First-principles data

Bi3Co3O11 [Pn-3], (111) surface
functional: r2SCAN meta-GGA
surface energy: 1.03 J/m^2

Au3Ni(101) [#123]
functional: r2SCAN+rVV10
surface energy: 1.52 J/m^2

Ge2Sc(061) [#63]
functional: r2SCAN meta-GGA
remark: perhaps lowered by a distortion
surface energy: 1.18 J/m^2

AgHgO4V(10-1) [#5], O-terminated, with O beneath
functional: r2SCAN meta-GGA
surface energy: 0.36 J/m^2

chalcopyrite GaAlAs2 [I-42d], (110) surface, 6.0 Å film
functional: mBEEF
remark: doubtful: it includes the strain energy of another functional's geometry
surface energy: 0.81 J/m^2

La6IrGa2 [P-62m], (10-10) surface
functional: r2SCAN meta-GGA
surface energy: 0.78 J/m^2

Cs2GeCl4Br2 [I4/mmm], (101) surface, 11.9 Å film
functional: r2SCAN meta-GGA
surface energy: 0.09 J/m^2

Al4CuSc(118) [#139]
functional: r2SCAN meta-GGA
surface energy: 1.37 J/m^2

HfMgN3Ta(20-21) [#186]
functional: r2SCAN meta-GGA
surface energy: 2.28 J/m^2

Al9Cu2Y3(031) [#71]
functional: r2SCAN meta-GGA
surface energy: 1.40 J/m^2

Ga2ScZr2(110) [#127]
functional: r2SCAN meta-GGA
surface energy: 1.89 J/m^2

YMg5Pd6 [Cmmm], (001) surface
functional: r2SCAN meta-GGA
surface energy: 1.11 J/m^2

BaS3Y2(10-10) [#164], terminated by S (out of YS), with Y (out of YS) and BaS beneath
functional: r2SCAN meta-GGA
surface energy: 0.93 J/m^2

GeSiSrZn2(100) [#107], 4.3 Å slab
functional: GGA-PBEsol
surface energy: 0.94 J/m^2

ZrAsS [P4/nmm], (111) surface
functional: r2SCAN+rVV10
surface energy: 0.68 J/m^2

Ti2BS [R-3m], (0001) surface
functional: GGA-PBEsol
surface energy: 1.62 J/m^2

PbTi2(21-30) [#194]
functional: r2SCAN meta-GGA
surface energy: 1.27 J/m^2

CMo(001) [#71]
functional: GGA-PBEsol
surface energy: 2.51 J/m^2

Bi3Fe4GdO12(010) [#6]
functional: r2SCAN+U
remark: may be polar
surface energy: 1.11 J/m^2

BiCa4Hg3(101) [#139]
functional: r2SCAN meta-GGA
surface energy: 0.72 J/m^2

Pb4Se5Sr(110) [#87]
functional: r2SCAN+rVV10
surface energy: 0.46 J/m^2

Bi2NTi6(0001) [#164], 19.2 Å slab
functional: vdW-DF2
remark: doubtful: it includes the strain energy of another functional's geometry
surface energy: 1.15 J/m^2

Cl2Cs2I2Sn(100) [#139], 5.5 Å slab
functional: SevenNet-l3i5 (machine-learned potential)
surface energy: 0.05 J/m^2

AlLaSi2(0001) [#164], Al-terminated, with Si beneath
functional: r2SCAN meta-GGA
surface energy: 0.86 J/m^2

Ge3O4(010) [#55], 8.4 Å slab
functional: HSE06 hybrid DFT
surface energy: 0.30 J/m^2

AlLu2Ni2(013) [#71], spin-paired calculation
functional: r2SCAN meta-GGA
surface energy: 1.56 J/m^2

ZrTi4Fe5 [P4/mmm], (110) surface, 8.4 Å film
functional: HSEsol
remark: doubtful: it includes the strain energy of another functional's geometry
surface energy: 3.25 J/m^2

InS3Si(2-1-15) [#162], terminated by 3 S (out of In2S6), with Si, In2S3 (out of In2S6) and Si beneath
functional: r2SCAN+rVV10
surface energy: 0.34 J/m^2

B2CNi2Yb(101) [#139], terminated by a half layer of Yb, with Ni beneath
functional: r2SCAN meta-GGA
surface energy: 2.14 J/m^2

Al2BeN4Si(010) [#7]
functional: r2SCAN meta-GGA
surface energy: 1.87 J/m^2

spinel Cr2HgS4(100)
functional: r2SCAN meta-GGA
remark: may be polar
surface energy: 0.79 J/m^2

Cu6Mg2Si3(110) [#72]
functional: r2SCAN meta-GGA
remark: perhaps lowered by a distortion
surface energy: 0.75 J/m^2